First-principles data

Crystal & Symmetry & Theory & Néel transition temperature [K] & Magnetic transition temperature from mean-field theory (MFT) [K] & Θ$_{CW}$ [K] & Magnon bandwidth [meV] & Maximum spin-wave velocity [km s⁻¹] & Slowest magnon speed [km s⁻¹] \\
\hline
CrIn$_2$O$_8$Sb & Cmmm & r2SCAN+U & 8.5 & 11 & 4.6 & 9.3 & 1.7 & 1.3 \\